ZrPd3Au2 (Cmmm) (+1% biaxial strain in the (001) plane) was studied in r2SCAN, where its longest distance from Pd to its first shell of neighbours equals 3.001 Å and its strain normal to the (001) plane equals -1.182 %.